With PBEsol, we obtain for magnesium cadmium zinc sulfide (MgCdZn₂S₄) (I-42m, tetragonal) a lowest zone-center optical phonon frequency (negative if imaginary) of 73.52 cm-1, a relative permittivity εr (electronic contribution, averaged over directions) of 5.588, a κl,avg (300 K) of 11.43 W/m-K, a κL (⊥ c, 300 K) of 11.66 W/m-K, a phonon thermal conductivity along the c-axis at room temperature of 10.97 W/m-K and a mean κ_lat of the monoisotopic crystal at room temperature of 11.95 W/m-K.
With rVV10, we obtain for Cu₂O₃Si (Cmc2₁, orthorhombic) (+0.8% biaxial strain in the (100) plane) a lowest zone-center optical phonon frequency (negative if imaginary) of 55.15 cm-1.
With PBEsol, we obtain for Mg2CdO3 (P-3m1) (-1.6% biaxial strain in the (10-10) plane) a lowest zone-center optical phonon frequency (negative if imaginary) of 133.4 cm-1, a κl,avg (300 K) of 10.56 W/m-K, a κL (⊥ c, 300 K) of 11.80 W/m-K and a mean κ_lat of the monoisotopic crystal at room temperature of 10.90 W/m-K.
Calculations on AsIn₄N₂P (Pm, monoclinic) (+4.5% shear strain between [010] and [001]) with PBEsol yield a lowest zone-center optical phonon frequency (negative if imaginary) of 37.67 cm-1.
Calculations on thallium molybdenum oxide (Tl₆MoO₁₂) (R-3, rhombohedral) with PET-OMAD-S (machine-learned potential) yield a lowest zone-center optical phonon frequency (negative if imaginary) of -98.07 cm-1.
Calculations on Hg3Zn3S2Te4 (P3m1) with r2SCAN yield a lowest zone-center optical phonon frequency (negative if imaginary) of 14.04 cm-1.
With PBEsol, we obtain for scandium gallium fluoride (ScGaF₆) (R-3, rhombohedral) a lowest zone-center optical phonon frequency (negative if imaginary) of 65.23 cm-1, a relative permittivity εr (electronic contribution, averaged over directions) of 2.274, a directionally averaged long-wavelength refractive index of 1.508 and a birefringence Δn (ne − no) of 0.005.
Calculations on the Hf-Zr compound HfZr₄ (Immm, orthorhombic) (+2% biaxial strain in the (010) plane) with r2SCAN yield a lowest zone-center optical phonon frequency (negative if imaginary) of 74.36 cm-1.
Calculations on GaPS₂Sc₄ (P2/m, monoclinic) with PBEsol yield a lowest zone-center optical phonon frequency (negative if imaginary) of 122.8 cm-1, a λ of 0.207 and an electron MFP at room temperature of 10.05 nm.
Calculations on Br₂ClInMg (P4/mmm, tetragonal) (+3% uniaxial strain along [110]) with PBEsol yield a lowest zone-center optical phonon frequency (negative if imaginary) of -32.98 cm-1.
Calculations on ε-triiron nitride with r2SCAN yield a lowest zone-center optical phonon frequency (negative if imaginary) of 82.69 cm-1.
With HSE06, we obtain for the V-Pd-Ni compound VPd₂Ni (P4/mmm, tetragonal) (on the lattice of VPd2Au) a lowest zone-center optical phonon frequency (negative if imaginary) of 80.69 cm-1.
With r2SCAN, we obtain for manganese palladium germanide (Mn₄Pd₄Ge) (I4/mmm, tetragonal) (remark: not the ground state) a lowest zone-center optical phonon frequency (negative if imaginary) of 82.22 cm-1.
With r2SCAN, we obtain for the Cu-Sn compound Cu₃Sn (P6₃/mmc, hexagonal) (+0.75% shear strain between [1-100] and [11-20]) a lowest zone-center optical phonon frequency (negative if imaginary) of 85.61 cm-1.
With r2SCAN+D3(BJ), we obtain for tetragonal YNbO4 (I41/a) (+1.5% uniaxial strain along [001]) a lowest zone-center optical phonon frequency (negative if imaginary) of 105.1 cm-1, a relative permittivity εr (electronic contribution, averaged over directions) of 4.412, a directionally averaged long-wavelength refractive index of 2.101 and a birefringence Δn (ne − no) of -0.059.
With r2SCAN, we obtain for AsCa₂MgSb (Cmc2₁, orthorhombic) (at 4 GPa) a lowest zone-center optical phonon frequency (negative if imaginary) of 64.54 cm-1, a relative permittivity εr (electronic contribution, averaged over directions) of 8.627 and a directionally averaged long-wavelength refractive index of 2.937.